Simulation summary

compound  symmetry  theory  result
Y2Ir3AuSi4  P-4m2  r²SCAN  N(EF) including spin-orbit coupling 0.50 per eV per atom
Mn3Ir  Pmmn  r²SCAN  N(EF) including spin-orbit coupling 0.56 per eV per atom; cohesive energy Ec including the spin-orbit interaction 4.36 eV atom⁻¹